Calculated properties

Formula & Space group & Case & expt. & Theory & Remark & Result \\
\hline
monoclinic Y$_{2}$ZnO$_{4}$ & C2/m, No. 12 & - & - & r2SCAN shifted to the HSE06 gap & - & refractive index extrapolated to infinite wavelength 1.89; optical dielectric constant 3.58; index of refraction n for 589 nm light 1.92; long-wavelength Δn 0.038; birefringence at a wavelength of 589 nm 0.039; Abbe coefficient 42 \\
tetragonal aluminum sulfide & - & free carriers (electrons) & - & HSE06+SOC & - & largest ratio of power factor to scattering time at room temperature 6.5 ×10¹⁰ W/(m K² s); largest ratio of power factor to scattering time at 600 K 20 ×10¹⁰ W/(m K² s); largest ratio of power factor to scattering time at 900 K 35 ×10¹⁰ W/(m K² s) \\
orthorhombic Pd$_{2}$AuBi$_{2}$ & Immm, No. 71 & - & - & r²SCAN & - & orbital-resolved DOS at E$_{F}$ for Pd 4d (eV⁻¹ per Pd atom) 0.24; orbital-resolved DOS at E$_{F}$ for Au 5d (eV⁻¹ per Au atom) 0.10; orbital-resolved DOS at E$_{F}$ for Bi 6s (eV⁻¹ per Bi atom) 0.039; orbital-resolved DOS at E$_{F}$ for Bi 6p (eV⁻¹ per Bi atom) 0.52 \\
orthorhombic MnAl$_{6}$ & Cmcm, No. 63 & - & - & r²SCAN & - & B$_{0}$ 91 GPa \\
Rb2TeCl4I2 & I4/m & on the lattice of Cs2TeCl4I2 & - & HSE06 & - & computed minimum direct energy gap 2.906 eV \\
tetragonal PbZrO$_{4}$ & I4$_{1}$/a, No. 88 & - & - & an optimally tuned hybrid with spin-orbit coupling & - & computed bandgap 3.09 eV \\
tetragonal Hf$_{3}$NbRh$_{2}$ & P4/mmm, No. 123 & - & - & r²SCAN & - & unscreened Drude ħω_p 4.68 eV; minimum Drude plasma frequency over polarization directions 2.52 eV; first (lowest) plasmon energy 12.90 eV; plasmonic FOM (−Re ε/Im ε) at 633 nm 0.44; percentage of solar radiation absorbed by an opaque slab 37 %; light transmittance τ$_{v}$ of a 10 nm layer 30 % \\
LiFe6Ge4 & R-3m & (10-11) surface & - & r²SCAN & - & electron work function 4.18 eV \\
orthorhombic YPuS$_{3}$ & Pnma, No. 62 & - & - & r²SCAN & - & energy above the hull (EAH) 2 meV per atom; cohesion energy 5.53 eV/atom; volumetric mass density 6.41 g cm⁻³; formation energy E$_{f}$ calculated with spin–orbit coupling (SOC) -2.269 eV/atom \\
MoCoSr$_2$O$_6$ & P2$_1$/c & - & - & r2SCAN+U & - & average on-site plus induced spin moment μ$_{s}$ per Co 3 μB \\
christelite (Cu$_{2}$Zn$_{3}$(SO$_{4}$)$_{2}$(OH)$_{6}$·4H$_{2}$O) & - & - & - & r2SCAN+U & - & net magnetization 0.00 Bohr magnetons per atom \\
orthorhombic Sc$_{2}$HfNiIr$_{2}$Al$_{3}$ & Amm2, No. 38 & - & - & r²SCAN & - & absorption cross section per particle volume (C$_{abs}$/V) for a small sphere immersed in water, 400 to 700 nm 14 μm²/μm³; absorption cross section per particle volume (C$_{abs}$/V) for a small sphere immersed in water, 700 to 1350 nm 5.7 μm²/μm³ \\
monoclinic C$_{3}$H$_{6}$N$_{4}$O$_{5}$ & P2$_{1}$/c, No. 14 & - & - & r2SCAN+rVV10 & - & d$_{NN}$(C–H) 1.08 Å; d$_{NN}$(O–N) 1.22 Å; d$_{NN}$(N–N) 1.38 Å; d$_{NN}$(C–O) 1.42 Å \\
orthorhombic Mn$_{2}$Pd$_{8}$Si & Immm, No. 71 & - & - & r²SCAN & - & orbital-resolved DOS at E$_{F}$ for Mn 3d (eV⁻¹ per Mn atom) 0.16; orbital-resolved DOS at E$_{F}$ for Pd 4d (eV⁻¹ per Pd atom) 0.19; orbital-resolved DOS at E$_{F}$ for Si 3p (eV⁻¹ per Si atom) 0.35 \\
LiNi4O5 & C2/m & - & - & r²SCAN & - & volumetric mass density 6.12 g cm⁻³; E$_{compound}$ − E$_{competing}$ phases 21 meV per atom; cohesion energy 4.74 eV/atom; Fermi-level density of states 0.48 per eV per atom \\
NbPt2 on c-BN(001) & - & - & - & r²SCAN & - & energy per unit interface area 3.91 J/m^2 \\
cubic Co$_{2}$N (dicobalt nitride) & Pn$\bar{3}$m, No. 224 & - & Co2N (Pnnm): density 7.66 g/cm³ (X-ray density) & r²SCAN & - & volumetric mass density 6.10 g cm⁻³; E$_{compound}$ − E$_{competing}$ phases 318 meV per atom; cohesion energy 4.43 eV/atom; Fermi-level density of states 0.21 per eV per atom \\
hexagonal CsYbSe$_{2}$ & P6$_{3}$/mmc, No. 194 & - & - & r2SCAN+rVV10 & - & DOS at E$_{F}$ 0.74 per eV per atom \\
tetragonal PdCuGa$_{2}$ & P4/mmm, No. 123 & - & - & HSE06 & - & mean atomic volume 14.2 Å³/atom \\
trigonal BeCd$_{5}$Te$_{6}$ & P3m1, No. 156 & - & - & r²SCAN & - & volumetric mass density 5.573 g cm⁻³; mean NN distance 2.743 Å; a-axis length 4.519 Å; cell parameter along the c axis 22.52 Å; Cd-site bond length averaged over the 4 nearest neighbours 2.816 Å \\
GdVO4 & P4/nbm & at 600 K & - & r²SCAN & - & cubic-to-harmonic force ratio in percent at classical thermal displacements 21; Γ$_{4ph}$ as a percentage of Γ$_{total}$ for heat-carrying phonons 7; Wigner coherence term as a percentage of total κ$_{L}$ 15 \\
monoclinic AgZnGaS$_{3}$ & Cm, No. 8 & at T = 600 K & - & r²SCAN & - & heat-carrier mean free path (median) 31 nm; median phonon group velocity (heat-carrying modes) 2.2 km/s; median lifetime of heat-carrying phonons 14 ps \\
VAu2 & Cmcm & -0.5% biaxial strain in the (001) plane & - & PET-OMat-S (machine-learned potential) & doubtful & total energy per atom referenced to zero strain 0.739 meV per atom; average in-plane stress (σ$_{xx}$ + σ$_{yy}$)/2 (tensile > 0) -1.446 GPa \\
tetragonal CaScInGa & P4mm, No. 99 & - & - & r²SCAN & - & orbital-resolved DOS at E$_{F}$ for Ca 3d (eV⁻¹ per Ca atom) 0.29; orbital-resolved DOS at E$_{F}$ for Sc 3d (eV⁻¹ per Sc atom) 0.84; orbital-resolved DOS at E$_{F}$ for In 5s (eV⁻¹ per In atom) 0.042; orbital-resolved DOS at E$_{F}$ for In 5p (eV⁻¹ per In atom) 0.32; orbital-resolved DOS at E$_{F}$ for Ga 4s (eV⁻¹ per Ga atom) 0.038; orbital-resolved DOS at E$_{F}$ for Ga 4p (eV⁻¹ per Ga atom) 0.35 \\